Simulation summary

GGA-PBEsol run on Fe₂Pt (No. 141) finished: cell volume V (Z = 8) = 307.0 Å³
PET-OMat-S (machine-learned potential) run on hexagonal NiTe finished: cell volume V (4 atoms) = 73.65 Å³
vdW-DF3-opt1 run on GaNbPt (No. 216) finished: cell volume V (12 atoms) = 217.2 Å³
r2SCAN+rVV10 run on CN₂Y₆ (No. 12) finished: cell volume V (18 atoms) = 389.3 Å³
r²SCAN run on Ge₃Rh₂Sc₃ (No. 63) finished: cell volume V = 561.0 Å³, number of atoms in the cell = 32, volume per atom = 17.53 Å³
GGA-PBEsol run on YPb3 (Pm-3m) finished: cell volume V (Z = 1) = 110.5 Å³
r²SCAN run on RuIrSb2Te2 (P21/c) finished: cell volume V (24 atoms) = 538.6 Å³
r2SCAN+U+rVV10 run on Br₈Mn₄Pb₃S₄Sr (No. 6) finished: cell volume V = 516.4 Å³, number of formula units Z = 1